Q: What does r2SCAN give for Sr2RuPtIn4 (Amm2)?
A: The unscreened Drude ħω_p is 3.85 eV, the smallest principal value of unscreened ħω_p is 2.65 eV, the lowest plasmon energy is 11.81 eV, the localised surface plasmon Q factor (−ε_1/ε_2) for 633 nm light is 0.09, the solar absorptivity of the opaque material is 42 % and the luminous transmittance of a 10 nm thick film is 32 %.

Task: estimate the r2SCAN+rVV10 result for AgAlGeSe4 (I-4) (remark: without LO-TO splitting).
Answer: maximum zone-center phonon frequency (no LO-TO splitting) 355 1/cm

Task: estimate the r2SCAN result for Sr2CuGa3Al4 (P-4m2).
Answer: elastic modulus c11 107 GPa, elastic modulus c13 41.8 GPa, elastic modulus c33 116 GPa and elastic modulus c66 38.5 GPa

Task: estimate the PET-OMat-S (machine-learned potential) result for YNi4Al (Cmmm).
Answer: lowest q = 0 optical phonon frequency ν_opt (minus sign if imaginary) 112.2 1/cm

Q: What does r2SCAN with independent particles and HSE06's gap, at 589 nm give for Cs5GeO3(NH)(NH2) (P1) (gap: HSE06, wavelength: 589, thickness: 500)?
A: The refractive index at 589 nm (for photon energies below the direct gap) is 1.82 and the birefringence at 589 nm (if below the direct band gap) is 0.048.

Q: What does DD-r2SCANH with spin-orbit coupling give for FrH (P63/mmc)?
A: The calculated E_g is 4.93 eV.

Task: estimate the r2SCAN+SOC result for n-type conduction in rock-salt scandium monoarsenide (Fm-3m) (remark: The undoped crystal's own electrons and holes change the coefficient by 10 μV/K or more up to 10²¹ per cm³ at 300 K, up to 10²¹ at 600 K and up to 10²¹ at 900 K, and the second set's often at heavier doping and lower temperature too. Those values hang on the overlap, and on giving electrons and holes the same relaxation time. r2SCAN can close a real gap. HSE06 gives these bands no gap).
Answer: peak τ-scaled power factor σS²/τ at 300 K 0.90 ×10¹⁰ W/(m K² s), peak τ-scaled power factor σS²/τ at 600 K 3.5 ×10¹⁰ W/(m K² s) and peak τ-scaled power factor σS²/τ at 900 K 7.5 ×10¹⁰ W/(m K² s)

Q: What does r2SCAN give for Na8AmSi6O18 (R-3m)?
A: The N_V (300 K) is 8.1e+20 cm^-3, the splitting between the top valence band and the next same-spin band is 0.26 eV and the energy separation between the spin-up and spin-down valence-band maxima is 0.98 eV.

Q: What does PET-MAD-S 1.6 (machine-learned potential) give for LiYTe2 (P4/mmm)?
A: The isotropic shear modulus μ (Hill approximation) is 27.61 GPa, the Young's modulus (Voigt–Reuss–Hill average) is 68.66 GPa, the stiffness matrix element C11 is 75.35 GPa, the stiffness matrix element C12 is 32.11 GPa, the stiffness matrix element C13 is 15.94 GPa and the stiffness matrix element C33 is 127.1 GPa.

Task: estimate the r2SCAN result for Ca2SnO4 (dicalcium stannate) (Imma) (600 K).
Answer: phonon thermal conductivity along the a axis 7.3 W m⁻¹ K⁻¹, κ_L along b 5.2 W m⁻¹ K⁻¹ and lattice thermal conductivity along the c axis 5.8 W m⁻¹ K⁻¹

Q: What does HSE06 give for a niobium atom occupying a titanium lattice site in rutile (titanium(IV) oxide) (remark: further charges may be stable)?
A: The zero-phonon line for hole capture in charge state 0 is 3.07 eV, the E_rel (h⁺ capture at q = 0) is 0.94 eV, the average phonon energy for hole capture in charge state 0 is 79 meV, the lower limit of the Huang-Rhys parameter for hole capture at q = 0 is 11.9, the classical barrier for nonradiative hole capture in charge state 0 is 1.20 eV and the photoluminescence peak energy for radiative recombination of a valence-band hole with the defect in charge state 0 is 2.13 eV.

Q: What does r2SCAN give for MgPtCuGa (F-43m)?
A: The N(E_F) with SOC is 0.29 per eV per atom.